First-principles data

GaInNi4Zr2 (P-3m1) / MACE-MPA-0 (machine-learned potential) / unit cell volume (8 atoms) 124.1 Å³
In4Ga2N3As3 (Pmm2) / HSE06 / unit cell volume 234.6 Å³ / number of atoms in the cell 12
WAs4 (C2/c) / SevenNet-0 (machine-learned potential) (remark: doubtful: it relaxed to a cell whose proportions differ from the given one's by over 8%) / unit cell volume 399.5 Å³ / number of formula units Z 4 / volume per atom 19.98 Å³
Hf3GaN5 (C2/m) / r²SCAN / unit cell volume (Z = 4) 455.8 Å³